Calculated properties

Ge2Te3 in #147 / r2SCAN meta-GGA / total magnetic moment: 0.00 μB/formula unit
antiperovskite Mn3InN / HSE06 hybrid DFT / total magnetic moment: 12.87 μB/formula unit
Fe3Rh in #225 / r2SCAN meta-GGA / total magnetic moment: 9.58 μB/formula unit
AcSc7In8F48 in R-3 / DFT (PBEsol) / total magnetic moment: 0.00 μB/formula unit
Ti4SiN3 in P63/mmc / r2SCAN+rVV10 / total magnetic moment: 0.00 μB/formula unit
Mg2BiI in #166 / DFT (PBE) / total magnetic moment: 0.00 μB/formula unit
NaBaFeH7 in Pmn21 / DFT (PBEsol) / total magnetic moment: 0.00 μB/formula unit
Sr3Sn2MoO9 in #12 / r2SCAN+U / total magnetic moment: 0.00 μB/formula unit